Computed values

We ran r²SCAN+rVV10 on S₄SnTa in P6̄m2 and found that its cell volume V is 126.4 Å³ and its number of atoms in the cell is 6. We ran PET-MAD-S 1.6 (machine-learned potential) on MgP in P6̄m2 and found that its cell volume V (4 atoms) is 75.51 Å³. When Hf₂MgO₅ in Cmcm is calculated with MACE-MPA-0 (machine-learned potential), the cell volume V (32 atoms) is 434.2 Å³. We ran revTPSS on Al7P4Sb2As in P1 and found that its cell volume V (14 atoms) is 323.6 Å³. We ran DFT-PBEsol on Ra3CaO4 in Cmmm and found that its cell volume V (16 atoms) is 328.0 Å³. When Au₂PdZn in P4/mmm is calculated with SOGGA, the cell volume V (4 atoms) is 60.87 Å³. We ran optB86b-vdW on Ho₃SnTe₂ in Immm and found that its cell volume V is 343.6 Å³ and its number of formula units Z is 2. We ran DFT-HSE06 on AgNi₂PdTi₈ in I4/mmm and found that its cell volume V is 371.0 Å³ and its number of atoms in the cell is 24.